Simulation summary

Task: estimate the r2SCAN+rVV10 with HSE06 band edges result for the cubic ZnSe(110)/cubic Ge(110) interface (remark: this method missed its lab check).
Answer: conduction offset (film less substrate) 0.12 eV
Experiment gives the interface of Ge with ZnSe a conduction band offset of 0.51 eV (in size, average value, amorphous and crystalline Ge, photoemission).

Task: estimate the r2SCAN+rVV10 with HSE06 band edges result for the zinc-blende AlSb(110)/antiperovskite Sr3BiN(110) interface.
Answer: conduction offset (film less substrate) 0.419 eV